1. KPuTiO₅ (C2/c, #15): r²SCAN Pu spin moment magnitude (with SOC) 2.51 μ_B, total spin magnetization with SOC 2.84 μB per formula unit
2. YCoAl₄ (Cmcm, #63): r²SCAN ε″ (interband, 0.5 eV) 45, ε″ (interband, 0.75 eV) 45, ε″ (interband, 1 eV) 38, ε″ (interband, 1.25 eV) 31, ε″ (interband, 1.5 eV) 25, ε″ (interband, 2 eV) 20
3. Ba4In2Se2S5 (P4/mbm), at 300 K: r2SCAN+rVV10 lattice thermal conductivity (k_L) 1.4 W m⁻¹ K⁻¹, k_L (no isotope scattering) 1.4 W m⁻¹ K⁻¹, lattice thermal conductivity including grain-boundary scattering (100 nm grains) 1.1 W m⁻¹ K⁻¹, thermal diffusivity due to phonons 1.0 mm²/s, volumetric heat capacity at constant volume 1.38 MJ/(m³ K), specific-heat-weighted anharmonic phonon linewidth in percent of frequency 2.2
4. Au₂Cu₂SnSb (I4mm, #107): r²SCAN lowest zone-center optical phonon frequency (negative if imaginary) 10.70 cm-1
5. LaPuS₃ (Pnma, #62): r2SCAN shifted to the HSE06 gap static refractive index n(0) 2.74, optical dielectric constant 7.51, real refractive index (589 nm) 2.74, zero-frequency electronic birefringence Δn(0) 0.121, birefringence at a wavelength of 589 nm 0.186, threshold energy for direct absorption of 1 per micrometer 1.32 eV
6. Ti₂Sn₃S₅Se₅ (Cm, #8), under biaxial strain of +4.5% in the (001) plane: r2SCAN+D3(BJ) d_max from Ti to its first coordination shell 2.812 Å, lattice strain Δd/d_0 of the (001) planes -3.832 %
7. Al2V3Mo2 (R-3m): vdW-DF2 electronic density of states near the Fermi level (within about 0.2 eV) 0.769 states/eV per atom
8. Ca₂CuGa₂ (C2/m, #12): r²SCAN d_NN(Cu–Ga) 2.52 Å, d_NN(Ca–Ga) 3.06 Å, d_NN(Ca–Cu) 3.08 Å